We ran r²SCAN+U on K3Fe5(PO4)6 (C2/c, No. 15) and found that its θ_CW is -154 K. We ran MS2 on Ta5V (P4/mmm, No. 123) and found that its DOS within ~0.4 eV of E_F is 1.406 states/eV per atom. We ran HSE06+D3(BJ) on Zr2Pt2Se7Te (P3m1, No. 156) and found that its volume is 22.1 Å³/atom. When the ScHf3Pt2(010) surface (Pmc21, No. 26) (d_slab = 8.1 Å) is calculated with BLYP (remark: doubtful: it includes the strain energy of another functional's geometry), the specific surface energy is 1.41 J m-2. When holes in Pt2TeSe3 (C2/m, No. 12) is calculated with r²SCAN with spin–orbit coupling (remark: The undoped crystal's own electrons and holes change the coefficient by 10 μV/K or more up to 10²⁰ per cm³ at 300 K, up to 10²⁰ at 600 K and up to 10²¹ at 900 K, and the second set's often at heavier doping and lower temperature too. Those values, of which some even have their sign reversed, hang on the gap, and on giving electrons and holes the same relaxation time. r2SCAN usually makes a gap too narrow. HSE06 gives these bands a gap of 0.30 eV), the Seebeck coefficient (1e+18 cm⁻³ doping, 300 K) is -52 μV/K, the Seebeck coefficient (1e+19 cm⁻³ doping, 300 K) is 58 μV/K, the Seebeck coefficient (1e+20 cm⁻³ doping, 300 K) is 186 μV/K and the Seebeck coefficient (1e+21 cm⁻³ doping, 300 K) is 32 μV/K. When Cs4UBr7 (C2/m, No. 12) is calculated with r²SCAN+U, the ΔE_hull is 51 meV/atom and the mass density is 4.00 g/cm^3. We ran PBEsol+DMFT on RuPtP (F-43m) (+0.5% biaxial strain in the (110) plane) and found that its maximum long-time d-shell magnetic moment in the paramagnetic phase is 0.037 μB, its instantaneous d-shell moment (maximum over sites) is 1.462 μB and its quasiparticle mass enhancement is 1.110. When Tb2Ni3B6 (Cmmm) is calculated with r²SCAN, the B–B nearest-neighbor distance is 1.74 angstrom, the closest Ni–B contact distance is 2.13 angstrom and the closest Tb–B contact distance is 2.73 angstrom. When the O_S defect in Nb2S9 (P-1, No. 2) (2i site, fractional coordinates 0.44, 0.74, 0.89, growth regime where this defect forms most readily) is calculated with r²SCAN+rVV10 with HSE06 band edges (remark: further charges may be stable), the defect formation energy at the valence band maximum (q = +1) is 1.79 eV and the defect formation energy at the valence band maximum (q = 0) is 1.62 eV. We ran HSE on Co4Ag2AlSn (P4/mmm) (1 + 1 superlattice) and found that its computed band gap is 0.00 eV. When Co3Ni4 (I4/mmm) is calculated with r²SCAN with spin–orbit coupling, the spin-only saturation magnetization μ₀M_s is 1.30 T. We ran r²SCAN on the TiBi2(011) surface (Fddd, No. 70) and found that its specific surface energy is 0.64 J m-2. We ran r²SCAN+U on Ba2GaMoO6 (I4/mmm, No. 139) and found that its m_e* (∥ ab) is 2.3 m₀ and its conduction-band effective mass along c is 1.3 m₀. When cobalt hydroxyarsenate (Co2(AsO4)(OH)) (Pnnm, No. 58) is calculated with r²SCAN+U, the formation energy from the elements is -1.39 eV per atom. When B3 BeTe (110) deposited on pyrochlore-type La2Zr2O7 (110) is calculated with r²SCAN+rVV10 with HSE06 band edges, the valence-band edge of BeTe above that of La2Zr2O7 is 3.38 eV and the conduction-band edge of BeTe above that of La2Zr2O7 is 0.217 eV. When KCuRe2O8 (P-3, No. 147) is calculated with r²SCAN shifted to the HSE06 gap, the refractive index at 589 nm (E ⊥ c) is 2.52 and the refractive index n in the crystallographic c direction at λ = 589 nm is 2.24.